Simulation summary

Crystal & Symmetry & Functional & Result \\
\hline
zircon-type O$_4$PSc & - & DFT-r2SCAN & hole Frohlich coupling 4.37; hole polaron binding 383 meV; mean longitudinal polar phonon 81 meV \\
MgPd2Ga2 & P4/mbm & DFT-r2SCAN & formation energy -0.6 eV/atom \\